{"formula": "Pt1 Sn1 Te1(2 1 0)", "sg": "P213, #198", "case": "top layer Te, then Pt, from the bulk band edges", "xc": "r2SCAN", "VBM depth below vacuum [eV]": 4.89}